Q: What does r2SCAN+U+rVV10 give for SrPbMnCl6 (space group P-31c)?
A: The volume is 28 Å3/atom.

Q: What does r²SCAN give for BaPdIn2 (space group Cmcm)?
A: The softest optical mode frequency at q = 0 (negative if unstable) is 50.57 cm⁻¹.

Q: What does r2SCAN+rVV10 give for NiSi2 (111) [Fm-3m] grown on MoP2 (111) [Cmc21]?
A: The separation work is 1.87 J/m2, the d_min (film–substrate) is 2.23 Å and the work function difference (film minus the substrate) is -0.148 eV.

Q: What does r²SCAN give for the Th-In compound ThIn (space group #57)?
A: The Im ε_inter at ħω = 3 eV is 11 and the Im ε_inter at ħω = 5 eV is 8.3.

Task: estimate the r²SCAN result for ScCo2Si (space group Fm-3m).
Answer: ρ_calc 6.34 g cm⁻³, energy above the lowest-energy combination of other phases 61 meV atom⁻¹, cohesive energy of the solid 5.05 eV per atom and DOS at EF 0.22 per eV per atom

Task: estimate the r²SCAN result for Cu1 K2 O7 P2 (space group #113).
Answer: spacing between the uppermost valence band and the next one of like spin 0.15 eV

Task: estimate the the Boltzmann equation for a metal (on r2SCAN's electron-phonon coupling, with PBEsol's spin-orbit correction) result for the Os-Ga compound OsGa (space group #221).
Answer: electron mean free path λ at 300 K (r2SCAN, with any SOC correction) 4.5 nm, r2SCAN electron-phonon resistivity at 300 K, SOC-corrected where applicable 14.21 uOhm cm, 300 K resistivity of 8-nm-wide square nanowires from r2SCAN, corrected for spin-orbit interaction where applicable 20.5 uOhm cm, r2SCAN Drude scattering time τ of electrons at 300 K, including any SOC correction 5.5 fs, resistivity anisotropy ρ_max/ρ_min (r2SCAN, with any spin-orbit correction) 1.00 and phonon-limited resistivity at 300 K along the most conductive direction (r2SCAN, with any spin-orbit correction) 14.21 uOhm cm

Q: What does r²SCAN give for the La-Pd compound LaPd (space group #62)?
A: The mean net atomic charge of La from Bader analysis is 1.37 e and the mean net atomic charge of Pd from Bader analysis is -1.37 e.

Task: estimate the r²SCAN result for Bi1 I1 O2 Zn1 (space group #107).
Answer: calculated min. direct gap 2.386 eV

Q: What does r²SCAN give for the niobium manganese cobalt silicide Nb2MnCoSi2 (space group #26)?
A: The shear modulus is 117 GPa and the Young's modulus is 293 GPa.

Task: estimate the r²SCAN result for the (30-4) surface plane of platinum iridium selenide Pt4IrSe4 (space group #14) (remark: perhaps lowered by a distortion).
Answer: surface energy 0.7 J/m2

Task: estimate the r2SCAN+rVV10 result for the barium tin bismuth phosphide Ba2SnBiP (space group #11).
Answer: Im ε_inter at ħω = 0.5 eV 1.4, Im ε_inter at ħω = 0.75 eV 3.9, Im ε_inter at ħω = 1 eV 5.2, Im ε_inter at ħω = 1.25 eV 6.2, Im ε_inter at ħω = 1.5 eV 7.3 and Im ε_inter at ħω = 2 eV 9.8